Calculated properties

crystal & theory & remark & Cahill-Pohl minimum thermal conductivity at 300 K [W/(m K)] & Cahill-Pohl minimum thermal conductivity at high temperature [W/(m K)] & longitudinal speed of sound [km/s] & transverse speed of sound [km/s] \\
\hline
non-crystalline SiO2-Al2O3-TiO2 (19.8 mol% Al2O3 and 10.8 mol% TiO2, balance SiO2) & r2SCAN+rVV10 & a learned potential made the glass & 1.1 & 1.3 & 6.06 & 3.54 \\
amorphous Ga63Zn32Mg5 oxide & r2SCAN+rVV10 & a learned potential made the glass & 0.99 & 1.1 & 5.17 & 2.75 \\